Simulation summary

When the silver gallium chromium oxide Ag2GaCrO4 [P-3m1] is calculated with r²SCAN+U shifted to the HSE06 gap, the n(0) is 2.35, the electronic part of the relative permittivity (εel) is 5.53, the 589 nm refractive index is 2.48, the long-wavelength birefringence is 0.083, the birefringence value (Δn) at λ = 589 nm is 0.090 and the direct-transition absorption onset at α = 1 × 10⁴ cm⁻¹ is 3.02 eV.
We ran DFT (r2SCAN) on Cd2PuLaSb2O2 [P4mm] and found that its Vzz at the La nucleus is 13.0 ×10²¹ V/m², its lanthanum electric field gradient (EFG) asymmetry parameter is 0.00, its La quadrupolar coupling magnitude is 64.7 MHz, its highest La NQR frequency is 13.9 MHz, its Vzz at the Cd nucleus is 2.60 ×10²¹ V/m² and its cadmium electric field gradient (EFG) asymmetry parameter is 0.61.